rhombohedral Mg$_{2}$Pd$_{4}$AuBi (No. 166)
functional: HSE06 hybrid DFT
theoretical E$_{g}$ (with SOC): 0.00 eV